First-principles data

| Crystal | Symmetry | System | Theory | Remark | Result |
|---|---|---|---|---|---|
| AgAu2Cd4 | R-3m | - | r2SCAN | - | density of states at the Fermi energy including spin-orbit interaction 0.29 per eV per atom |
| Cu6S2Se | I4/mmm | - | OFR2 | - | cell volume per atom 14.5 Å3/atom |
| TiP-type HfAs | - | - | r2SCAN | - | transition temperature T_c calculated with μ* set to 0.10 0.00 K; transition temperature T_c calculated with μ* set to 0.16 0.00 K |
| orthorhombic PbSnMgTe3 | #44 | - | r2SCAN | - | formation energy from the elements -0.56 eV/atom |
| orthorhombic BaCaZnP2 | #36 | free carriers (electrons) | r²SCAN+SOC | The undoped crystal's own electrons and holes change the coefficient by 10 μV/K or more up to 10¹⁸ per cm³ at 900 K, and the second set's often at heavier doping and lower temperature too. Those values hang on the gap, and on giving electrons and holes the same relaxation time. r2SCAN usually makes a gap too narrow. HSE06 gives these bands a gap of 1.18 eV | thermopower S with 1e+18 carriers/cm³ at 300 K -398 μV/K; thermopower S with 1e+19 carriers/cm³ at 300 K -208 μV/K; thermopower S with 1e+20 carriers/cm³ at 300 K -68 μV/K |
| KPbVO5 | C2/c | - | r2SCAN | - | average QTAIM charge of K 0.87 e; average QTAIM charge of Pb 2.22 e; average QTAIM charge of V 2.27 e; average QTAIM charge of O -1.07 e |
| rhombohedral Cd4SnSSe4 | #160 | lattice parameters set to Pb4SnSSe4 values | r2SCAN | without LO-TO splitting | highest Γ-point phonon frequency 208 cm^-1 |
| cubic K3TeF | #221 | - | r²SCAN+rVV10 | - | average volume of potassium atoms by Bader partitioning 21.2 Å³; average volume of tellurium atoms by Bader partitioning 61.4 Å³; average volume of fluorine atoms by Bader partitioning 16.5 Å³ |
| Ga2HfF6 | P-3m1 | - | HSE06 | - | calculated band gap 2.55 eV |
| glassy hafnium aluminum oxynitride (Hf0.59Al0.41O0.86N0.623) | - | - | r²SCAN+rVV10 | a learned potential made the glass; this method failed its lab check; its conductivities tend to be low | diffuson thermal conductivity (Allen-Feldman) at 300 K 0.773 W/m·K; thermal diffusivity κ/(ρc) at 300 K 0.321 mm²/s |
| C8H24Br3N4O4Pd | C2 | - | r²SCAN+rVV10 | - | second-order elastic constant C11 37.8 GPa; second-order elastic constant C12 9.2 GPa; second-order elastic constant C13 11.9 GPa; second-order elastic constant C22 56.3 GPa; second-order elastic constant C23 14.0 GPa; second-order elastic constant C33 29.4 GPa |
| two-layer pseudowollastonite (CaSiO3) | - | (001)-plane biaxial strain: +2%, cell clamped out of plane | r2SCAN | - | average nearest-neighbor distance 1.753 angstrom; minimum first-shell distance around O 1.591 angstrom; longest center-to-vertex distance in the O coordination polyhedron 1.673 angstrom |
| monoclinic Sr2AgAu | #11 | - | r2SCAN | - | spectral extent of optical hyperbolicity 0.00 eV; mean imaginary part of the interband dielectric function from 800 to 2500 nm 24 |
| triclinic Ni5Cu2Zn4 | #2 | - | r2SCAN | - | cell volume per atom 11.5 Å3/atom |
| tetragonal Sr2YAu2 | #127 | - | r2SCAN | - | average volume of strontium atoms by Bader partitioning 20.7 Å³; average volume of yttrium atoms by Bader partitioning 29.7 Å³; average volume of gold atoms by Bader partitioning 38.9 Å³ |
| tetragonal MgHgTe2 | #115 | - | r²SCAN+SOC | The undoped crystal's own electrons and holes change the coefficient by 10 μV/K or more up to 10¹⁸ per cm³ at 900 K, and the second set's often at heavier doping and lower temperature too. Those values hang on the gap, and on giving electrons and holes the same relaxation time. r2SCAN usually makes a gap too narrow. HSE06 gives these bands a gap of 1.13 eV | Seebeck coefficient at zero doping and T = 600 K -488 μV/K; Seebeck coefficient at zero doping and T = 900 K -324 μV/K |
| tetragonal La2Rh5Zn2In | #127 | - | r2SCAN | - | first-neighbor distance r(Rh–Zn) 2.50 angstrom; first-neighbor distance r(La–Zn) 2.81 angstrom; first-neighbor distance r(Rh–In) 2.84 angstrom |
| monoclinic Ba2MgPd2 | #12 | - | r2SCAN | - | reflectance (λ = 450 nm) 40 %; reflectance (λ = 550 nm) 45 %; reflectance (λ = 633 nm) 46 %; reflectance (λ = 650 nm) 46 % |
| rhombohedral K4AgPu3Se8 | #166 | - | r²SCAN+rVV10 | - | total magnetic moment per atom 0.81 Bohr magnetons per atom |
| orthorhombic Li3RhO4 | #65 | -1% (010) biaxial strain | TASK | - | calculated band gap 0.82 eV |
| tetragonal CoRh4Zn2Sn | #123 | - | r2SCAN | - | reflectance (λ = 450 nm) 56 %; reflectance (λ = 550 nm) 56 %; reflectance (λ = 633 nm) 56 %; reflectance (λ = 650 nm) 56 % |
| Mg2ScS3 | P63/mmc | - | r²SCAN+rVV10, from the optical spectrum | - | Drude plasma energy ħω_p 1.72 eV |
| monoclinic Na2BaSrB2O6 | #8 | - | r2SCAN | doubtful: it includes the strain energy of another functional's geometry | excess enthalpy over a mechanical mixture of C2/m NaBaBO3 and C2/m NaSrBO3 5.249 meV/atom |
| rhombohedral As2Sb2S3Se3 | #160 | - | r²SCAN+D3(BJ) | - | lowest Γ-point phonon frequency excluding acoustic modes (imaginary reported as negative) -62.14 cm^-1 |